r2SCAN meta-GGA run on geversite (platinum diantimonide) finished: ε2^inter(0.5 eV) = 6.5, ε2^inter(0.75 eV) = 8.0, ε2^inter(1 eV) = 20, ε2^inter(1.25 eV) = 16, ε2^inter(1.5 eV) = 19, ε2^inter(2 eV) = 32
r2SCAN meta-GGA run on Cd₃Hg₂ZnTe₆ (space group Cm, no. 8) finished: minimum first-shell distance around Zn = 2.658 Å, distance from zinc to the furthest atom in its first coordination sphere = 2.709 Å
r²SCAN+rVV10 run on USe2Cl (space group Cmcm) finished: intraband plasma frequency = 1.82 eV, √⟨v_F²⟩ = 3.10 ×10⁵ m/s, ρ0 × λ = 49.3 ×10⁻¹⁶ Ω m², ωp,min = 0.07 eV, max. plasma freq. = 2.53 eV, product of bulk resistivity and mean free path (ρ0λ) along the optimal axis = 25.8 ×10⁻¹⁶ Ω m²
HSE06 hybrid DFT run on CoPt3Ni2 (space group C2/m), (100) surface, 19.4 Å film finished: E_vac − EF = 4.75 eV
r2SCAN meta-GGA run on Zr₃GeO₈ (space group I4̄2m, no. 121), -1% isotropic strain within the (110) plane finished: out-of-plane strain normal to (110) = 0.808 %
r²SCAN, from the optical spectrum run on Mg₃InO₄ (space group Pm3̄m, no. 221) finished: ħω_p (Drude) = 3.69 eV
HISS+SOC run on LaPdSi (space group P6̄m2, no. 187), uniaxial strain ε = -1.2% along [11̄00] finished: mean atomic volume = 22.4 A^3/atom
r2SCAN meta-GGA run on L10 MnPd (space group P4/mmm), -2.25% uniaxial strain along [110] finished: D(E) averaged from about 0.4 eV below to about 0.4 eV above EF = 0.444 states/eV per atom, ω_max(Γ) of the simulation cell = 217.4 cm-1, largest on-site spin moment = 4.261 μB, strain energy per atom = 3.988 meV/atom, axial stress under uniaxial loading (tensile positive) = -3.767 GPa; vs expt.: unstrained MnPd (CuAuI type, P4/mmm): ordered moment = 4.4 μB (for Mn, 298 K, neutron diffraction)